Computed values

At the r2SCAN level, the (10-1) MoMn2P12 surface [C2/c] (P termination above 3 P) shows a surface energy γ of 1.18 J m⁻².

At the HSE06 level, Si on La's site next to Zr on La's site in hexagonal La2O3 [P-3m1] (remark: the host may rearrange around Si_La–Zr_La(0); a level of Zr_La(0) may be missing) shows a binding energy for neutral defects (isolated defects minus complex) of 0.94 eV.

According to r2SCAN with spin–orbit coupling, electrons in ZrAl3-type Pd3Tl (remark: The undoped crystal's own electrons and holes change the coefficient by 10 μV/K or more up to 10²¹ per cm³ at 300 K, up to 10²¹ at 600 K and up to 10²¹ at 900 K, and the second set's often at heavier doping and lower temperature too. Those values, of which some even have their sign reversed, hang on the overlap, and on giving electrons and holes the same relaxation time) has a (PF/τ)_max (600 K) of 1.0 ×10¹⁰ W/(m K² s) and a (PF/τ)_max (900 K) of 13 ×10¹⁰ W/(m K² s).

At the HSE06 level, a defect pair of a tellurium-for-phosphorus substitution and a tellurium-for-phosphorus substitution in 3C-GaP (remark: the host may rearrange around Te_P–Te_P(0)) shows a binding energy for Fermi energy at the conduction band edge (isolated defects minus complex) of 0.26 eV and a binding energy for neutral defects (isolated defects minus complex) of 0.26 eV.

At the r2SCAN level, Mg2ZrN2 [P-3m1] shows a phonon energy ħω below which 50% of the resistivity ρ(77 K) arises of 20 meV.

At the r2SCAN level, YNiZn2 [Cmcm] shows an EFG Vzz (Y) of 6.01 ×10²¹ V/m², a ηQ(Y) of 0.46, an EFG Vzz (Ni) of -2.05 ×10²¹ V/m², a ηQ(Ni) of 0.60, a Ni quadrupolar coupling constant CQ (absolute value) of 8.04 MHz and a maximum nickel nuclear quadrupole resonance (NQR) frequency of 4.25 MHz.

According to r2SCAN, L10 PdZn [P4/mmm] has a CIE 1976 lightness of 80, an a* value of 1, a b* of 8 and a chroma (C*ab) of 8.

According to PBEsol, La2Ge2Te [R-3m] has a net spin moment of 0.00 Bohr magnetons per atom.

According to r2SCAN+rVV10, tetragonal Rb2TeI6 has an average volume per atom of 42.6 Å3/atom.

At the r2SCAN level, Sc5CuIn3 [P63/mcm] shows an In 5p PDOS per atom integrated over occupied states of 2.8 and a normalized first moment of the occupied In 5p projected density of states about EF of -1.71 eV.

According to r2SCAN+rVV10, SrCuScTeSe2 [Cmcm] has a slope of Eg versus pressure of -2.5 meV/GPa, a computed band-gap deformation potential dE_g/d ln V of 0.12 eV, a computed V(∂Eg^dir/∂V) of -0.37 eV and a bulk modulus B of 47.2 GPa.

At the r2SCAN and HSE06 level, Ba3NbO6 [P1] shows a highest longitudinal piezoelectric constant e of 1.04 C/m2, a maximum d33 over all directions of 13.9 pC/N, a largest shear piezoelectric strain coefficient of 37.2 pC/N, a magnitude of the hydrostatic piezoelectric strain constant of 4.5 pC/N, a maximum g33 over all directions of 63.4 mV m/N and a maximum piezoelectric coupling k² for the thickness mode of 3.5 %.